We ran r2SCAN+U+rVV10 on Mn5NaCl12 in C2/m and found that its calculated band-gap energy is 0.16 eV.
We ran N12 on SnZn2Te2Se2 in P2 (at 6 GPa) and found that its lowest q = 0 optical phonon frequency ν_opt (minus sign if imaginary) is 44.55 1/cm.
When Sn2Si2Ge in R3m (uniaxial strain ε = -2.4% along [0001]) is calculated with DFT-PBEsol, the lowest q = 0 optical phonon frequency ν_opt (minus sign if imaginary) is 33.98 1/cm.
When an interstitial Ag atom (Ag_{i}) in a-La0.4O0.6 is calculated with DFT-HSE06 (remark: this method missed its lab check; a learned potential made the glass; often inside a band), the σ of the vertical level E − EV over sites, q = +2 → +3 is 0.23 eV.